At the r²SCAN+rVV10 level, BaSn2S3 (P21/m) shows a largest phonon frequency in the Brillouin zone of 336 1/cm, a highest LO phonon frequency at Γ of 333 1/cm, a phonon band centre of 148 1/cm, a first-moment Debye temperature of 284 K, a largest gap in the phonon spectrum of 21 1/cm and a zero-point vibrational energy (ZPVE) of 27.6 meV atom⁻¹. According to r²SCAN shifted to the HSE06 gap with spin–orbit coupling, PbZnBr$_4$ (I4$_1$/amd) has an ordinary index n$_o$ at 589 nm (E ⊥ c) of 2.25 and a refractive index n$_c$ at 589 nm of 2.23. At the r²SCAN shifted to the HSE06 gap level, K3TiF8 (Cmcm) shows an a-axis refractive index at 589 nm of 1.43, an index of refraction along b at a wavelength of 589 nm of 1.54 and a refractive index n$_c$ at 589 nm of 1.42. According to DFT (r2SCAN), Mg$_6$CuZn (I4/mmm) has a CIE L* of 95, a color coordinate a* of 0.00, a color parameter b* of -1 and a C* of 1.